Calculated properties

At the r2SCAN meta-GGA level, calcium aluminum germanide (Ca2AlGe3) (Pnma, #62) shows a theoretical Eg of 0.00 eV. According to HSE06 hybrid DFT, the Pb_W defect in WAl12 intermetallic (Im-3, #204) (1 out of 4) has a DOS within ~0.4 eV of EF of 0.253 states/eV per atom.